Computed values

TiAu2Al [Fm-3m] / PBEsol / cell volume: 259.3 Å³ / number of formula units Z: 4 / volume per atom: 16.21 Å³
ZrTaC2 [P4/mmm] / PET-OMAD-S (machine-learned potential) / cell volume (4 atoms): 46.82 Å³